At the r²SCAN+rVV10 level, CsBa2SnS4Cl (I4/mcm) shows a root-mean-square displacement of Cs along one axis at 0 K of 0.047 Å, a root-mean-square displacement of Ba along one axis at 0 K of 0.041 Å, a root-mean-square displacement of Sn along one axis at 0 K of 0.038 Å, a root-mean-square displacement of S along one axis at 0 K of 0.060 Å and a root-mean-square displacement of Cl along one axis at 0 K of 0.062 Å.
At the r2SCAN level, CsCl-type MgPd (Pm-3m) shows a root-mean-square displacement of Mg along one axis at 0 K of 0.055 Å and a root-mean-square displacement of Pd along one axis at 0 K of 0.040 Å.